Simulation summary

At the revPBE0 level, a neutral N interstitial in Ga3AlN3P (space group Pm) (32-atom cell) (remark: doubtful) shows a calculated widest gap near the Fermi level of 1.150 eV.